{"formula": "TiCrC2", "sg": "R-3m", "xc": "r2SCAN+rVV10", "volume of the conventional unit cell (hexagonal axes) [Å³]": 112.3, "number of atoms in the cell": 12}
{"formula": "monoclinic KO7P2Yb", "sg": "P2_1/c, No. 14", "xc": "DFT (r2SCAN)", "volume of the conventional unit cell (44 atoms) [Å³]": 671.0}
{"formula": "rhombohedral BiCaO6SrTa", "sg": "R3, No. 146", "xc": "DFT (r2SCAN)", "volume of the conventional unit cell (hexagonal axes) [Å³]": 436.5, "number of atoms in the cell": 30}
{"formula": "monoclinic AlMg2NaS3Se", "sg": "Cm, No. 8", "xc": "DFT (r2SCAN)", "volume of the conventional unit cell (16 atoms) [Å³]": 376.9}
{"formula": "tetragonal Ti2RhPt intermetallic", "sg": "P4/mmm, No. 123", "xc": "GAM", "volume of the conventional unit cell (4 atoms) [Å³]": 61.64}
{"formula": "TaWMoN3", "sg": "R3", "xc": "MACE-MPA-0 (machine-learned potential)", "volume of the conventional unit cell (hexagonal axes) [Å³]": 371.7, "number of atoms in the cell": 36}
{"formula": "W", "sg": "Im-3m", "xc": "DFT (PBEsol)", "volume of the conventional unit cell (2 atoms) [Å³]": 31.44}
{"formula": "trigonal MoS3TeZr", "sg": "P3m1, No. 156", "xc": "rVV10", "volume of the conventional unit cell [Å³]": 135.8, "number of atoms in the cell": 6}
{"formula": "hexagonal magnesium niobium boride MgNb2B6", "sg": "P6/mmm, No. 191", "xc": "DFT (r2SCAN)", "volume of the conventional unit cell [Å³]": 84.33, "number of atoms in the cell": 9}
{"formula": "hexagonal silicon pyrophosphate", "sg": "P6_3/m, No. 176", "xc": "r2SCAN+rVV10", "volume of the conventional unit cell [Å³]": 228.8, "number of atoms in the cell": 20, "volume per atom [Å³]": 11.44}
{"formula": "cubic LaYPtPd intermetallic", "sg": "F-43m, No. 216", "xc": "DFT (PBEsol)", "volume of the conventional unit cell (Z = 4) [Å³]": 354.6}
{"formula": "SnSbTe", "sg": "P3m1", "xc": "DFT (r2SCAN)", "volume of the conventional unit cell (Z = 1) [Å³]": 90.27, "volume per atom [Å³]": 30.09}
{"formula": "cubic barium stannate", "sg": "Pm-3m, No. 221", "xc": "SCAN", "volume of the conventional unit cell [Å³]": 70.74, "number of formula units Z": 1, "volume per atom [Å³]": 14.15}
{"formula": "tetragonal ClK2ORb", "sg": "P4/mbm, No. 127", "xc": "DFT (r2SCAN)", "volume of the conventional unit cell (10 atoms) [Å³]": 279.0}
{"formula": "orthorhombic sodium bismuth sulfide", "sg": "Fdd2, No. 43", "xc": "PET-MAD-S 1.6 (machine-learned potential)", "volume of the conventional unit cell (32 atoms) [Å³]": 765.0, "volume per atom [Å³]": 23.91}
{"formula": "rhombohedral sodium lead sulfide Na3PbS", "sg": "R-3m, No. 166", "xc": "r2SCAN+rVV10", "volume of the conventional unit cell (hexagonal axes, Z = 6) [Å³]": 782.7}
{"formula": "cubic Ba2GaO6Sb", "sg": "Fm-3m, No. 225", "xc": "DFT (LDA)", "volume of the conventional unit cell [Å³]": 514.7, "number of atoms in the cell": 40}
{"formula": "orthorhombic barium holmium cobalt oxide BaHo2CoO5", "sg": "Pnma, No. 62", "xc": "r2SCAN+U", "volume of the conventional unit cell (36 atoms) [Å³]": 489.2}
{"formula": "CoPtPdSi3", "sg": "P4mm", "xc": "DFT (LDA)", "volume of the conventional unit cell [Å³]": 75.69, "number of atoms in the cell": 6, "volume per atom [Å³]": 12.62}
{"formula": "cubic NiHg intermetallic", "sg": "Pm-3m, No. 221", "xc": "DFT (PBEsol)", "volume of the conventional unit cell (Z = 1) [Å³]": 29.48}
{"formula": "triclinic cesium iron oxide Cs3Fe5O10", "sg": "P1, No. 1", "xc": "r2SCAN+U", "volume of the conventional unit cell (Z = 1) [Å³]": 362.5}
{"formula": "VW11O33", "sg": "P1", "xc": "DFT (r2SCAN)", "volume of the conventional unit cell (Z = 1) [Å³]": 613.8, "volume per atom [Å³]": 13.64}
{"formula": "Sr2TiMoO6", "sg": "Fm-3m", "xc": "hybrid DFT (HSE06)", "volume of the conventional unit cell (Z = 4) [Å³]": 490.4, "volume per atom [Å³]": 12.26}
{"formula": "monoclinic molybdenum zirconium tungsten carbide MoZrW2C4", "sg": "P2/m, No. 10", "xc": "DFT (r2SCAN)", "volume of the conventional unit cell (8 atoms) [Å³]": 87.35}